Calculated properties

[r2SCAN] BaZn4Sn12 (Im-3): interband ε2 (3 eV) = 14, interband ε2 (5 eV) = 4.2
[r2SCAN] BaZrPt (P4/nmm): reflectance (450 nm) = 42 %, reflectance (550 nm) = 38 %, reflectance (633 nm) = 46 %, reflectance (650 nm) = 47 %
[r2SCAN] BaZn(BO3)F (P-6): highest phonon frequency = 1348 cm-1, highest longitudinal phonon frequency at gamma = 1348 cm-1, mean phonon frequency = 407 cm-1, Debye temperature of the mean phonon frequency = 780 K, widest phonon gap = 301 cm-1, zero point energy = 75.7 meV/atom
[r2SCAN] hexagonal La2O3, missing La atom complexed with H at an interstitial site (v_La–H_i) (remark: the host may rearrange around v_La–H_i(0); the host may rearrange around v_La(-1)): binding energy (positive if they attract) (v_La(-1) + H_i(+1) → v_La–H_i(0)) = 1.34 eV
[r2SCAN] chalcopyrite MgSiP2 (I-42d): static permittivity = 10.1
[GW (G0W0 from r²SCAN)] NaCdVO4 (Cmcm): calculated band gap = 5.41 eV
[r2SCAN] SmCo4B4 (P42/n), neutral Sm vacancy, Sm-rich: defect formation energy = 3.86 eV
[r2SCAN] La2RhIr (Amm2): shear modulus = 21.1 GPa, Young's modulus = 58.5 GPa, Poisson ratio = 0.39, density = 10 g/cm³, hydrostatic bulk modulus = 86.1 GPa, universal anisotropy index = 0.80
[r²SCAN+rVV10] Pt3Cd (Pm-3m): volume = 16.0 Å³ per atom
[r2SCAN] Sr2Pd3CuSn4 (P-4m2): nearest neighbours (Cu–Sn) = 2.65 Å, nearest neighbours (Pd–Sn) = 2.65 Å, nearest neighbours (Sr–Pd) = 3.50 Å
[r²SCAN+rVV10] CsRbCdBr4 (P2_1/m): electrons per atom (filled shells, Cs 5p) = 6.0, band centre from the valence band top (filled shells, Cs 5p) = -6.72 eV, electrons per atom (filled shells, Rb 4p) = 6.0, band centre from the valence band top (filled shells, Rb 4p) = -9.37 eV, electrons per atom (filled shells, Cd 4d) = 10, band centre from the valence band top (filled shells, Cd 4d) = -7.13 eV
[r²SCAN+rVV10] Bi3Se4Br (C2/m): mean Bader basin volume (Bi) = 25.0 Å³, mean Bader basin volume (Se) = 30.4 Å³, mean Bader basin volume (Br) = 33.4 Å³
[r2SCAN] LaIr2Si2N (I4/mmm): calculated band gap = 0.00 eV
[r2SCAN] α-LiIO3, +1.6% biaxial strain in the (0001) plane (remark: without LO-TO splitting): top optical phonon = 812 cm⁻¹ [observed: unstrained LiIO3 (P63): highest zone-centre phonon 848 cm⁻¹ (single crystal, E1 polar mode, Raman)]
[PBEsol] Y2ZnC (P63/mmc): lowest optical phonon at the zone centre (negative if imaginary) = 35.93 cm⁻¹
[r²SCAN+rVV10] (0 0 1) CaLaGa3OS6 surface (P2_1): surface energy = 0.81 J/m²
[r²SCAN+U] MgCrBO4 (Pnma), at 600 K: lattice thermal conductivity within one 100 nm grain (a) = 4.0 W/(m K), lattice thermal conductivity within one 100 nm grain (b) = 8.8 W/(m K), lattice thermal conductivity within one 100 nm grain (c) = 9.2 W/(m K)
[HSE06] monoclinic La2SiO5, missing O atom (VO), site 4e at 0.11 0.13 0.95: transition level above valence band (+2/+1) = 3.70 eV, transition level below conduction band (+2/+1) = 2.53 eV, transition level above valence band (+1/0) = 4.86 eV, transition level below conduction band (+1/0) = 1.38 eV, transition level above valence band (0/-1) = 5.72 eV, transition level below conduction band (0/-1) = 0.52 eV
[r2SCAN] ZrMnPd6 (P4/mmm): nearest neighbours (Mn–Pd) = 2.78 Å, nearest neighbours (Pd–Pd) = 2.78 Å, nearest neighbours (Zr–Pd) = 2.80 Å
[r2SCAN] KSeO2F (P21/m): volume = 18.3 Å³ per atom
[r²SCAN+U+rVV10 shifted to the HSE06 gap] Ti3OCl7 (Cm): calculated onset above band gap = 0.19 eV, onset of direct absorption at 10 per μm = 4.34 eV, direct absorption at 589 nm = 0.00 per μm, efficiency of an ideal solar cell 0.5 μm thick by direct absorption = 7.6 %
[r²SCAN+U shifted to the HSE06 gap] Mn7V5O16 (P2_1/c): refractive index at 589 nm (along b) = 2.40, refractive index at 589 nm (at 20° from a) = 2.69, refractive index at 589 nm (at 53° from c) = 2.68
[vdW-DF2] Co5Ni2 (C2/m), (001) surface, 10.8 Å film: net moment = 1.37 μB per atom
[r²SCAN+U] Ca(VO)2(PO4)2 (Fdd2), at 600 K: lattice thermal conductivity (a) = 2.1 W/(m K), lattice thermal conductivity (b) = 1.9 W/(m K), lattice thermal conductivity (c) = 2.8 W/(m K)
[r²SCAN+rVV10] cubic BN(110)/IrO2(100) (remark: an idealized interface; this method failed its lab check): inverse interface capacitance with relaxed ions = -2.1 m²/F, added equivalent oxide thickness with relaxed ions = -0.7 Å
[r²SCAN+rVV10 with HSE06 band edges] Fd-3m SrPd2(111) on R-3m GaGeTe(0001) (remark: this method failed a lab check: a barrier's change between two metals on one substrate): electron barrier = 0.19 eV, hole barrier = 0.61 eV
[OFR2] Ru2RhAl3 (Cmmm), on the lattice of Ru2NiAl3: density of states within about 0.2 eV of the Fermi level = 0.595 states/eV per atom
[r2SCAN] CuAu2ZnGa (P21/m): field gradient Vzz (Cu) = 2.91 ×10²¹ V/m², field gradient's asymmetry (Cu) = 0.60, quadrupole coupling size (Cu) = 15.5 MHz, highest NQR line (Cu) = 8.20 MHz, field gradient Vzz (Zn) = -1.61 ×10²¹ V/m², field gradient's asymmetry (Zn) = 0.63
[r2SCAN] Sr3Ag4Sn4 (Immm): nearest neighbours (Sn–Sn) = 2.83 Å, nearest neighbours (Ag–Sn) = 2.84 Å, nearest neighbours (Sr–Sn) = 3.38 Å
[r2SCAN] Ba20Ru11IrO48 (Pm): electron density of states mass = 9.2 m_e, effective density of conduction states at 300 K = 7e+20 per cm³, distance to the next conduction band of its spin = 0.09 eV, distance to the conduction bottom of the other spin = 0.06 eV, hole mass = 11 m_e, hole density of states mass = 5.8 m_e
[r²SCAN + spin-orbit coupling] Zn2MoO4(SeO3) (P2_1), conduction-band electrons: Seebeck coefficient at 300 K (doping 1e+18 per cm³) = -686 μV/K, Seebeck coefficient at 300 K (doping 1e+19 per cm³) = -488 μV/K, Seebeck coefficient at 300 K (doping 1e+20 per cm³) = -298 μV/K, Seebeck coefficient at 300 K (doping 1e+21 per cm³) = -135 μV/K
[mBEEF] Y2H2O2SeS (Pm): calculated smallest direct gap = 3.395 eV